DFT-r2SCAN predicts that orthorhombic V12MnAl3 (space group Pmmm) has a magnetic moment of 0.23 μB/atom. DFT-r2SCAN gives BaNiSn2 (space group Cmcm) a formation energy of -0.52 eV/atom. r²SCAN+D3(BJ)-ATM gives a D019 WIr3(10-10) slab (space group P63/mmc) (film thickness 9.5 Å) a surface energy of 3.40 J/m2. r²SCAN+rVV10 gives the IrO2(101)/Be(10-10) interface, lattice match 2 a work of separation of 3.81 J/m², a shortest distance across of 1.51 Å and a contact potential of 0.828 eV. DFT-r2SCAN predicts that a neutral gallium monovacancy (VGa) in trigonal Mn2Ga2Si (space group P-3m1) (Ga-rich) (remark: ends as Mn on Ga's site beside a vacancy of Mn) has a unrelaxed formation energy of 1.90 eV. DFT-r2SCAN gives monoclinic Ca2SnF8 (space group C2/m) a mean distance from Ca to its 8 nearest neighbours of 2.388 Å. DFT-r2SCAN gives BaPdCuSn2 (space group I-4m2) a states at the Fermi level of 0.52 per eV per atom. DFT-r2SCAN gives monoclinic RbTc(PO4)2 (space group C2/m) a magnetisation of 0.13 T and a spin polarisation at Fermi level of 100 %.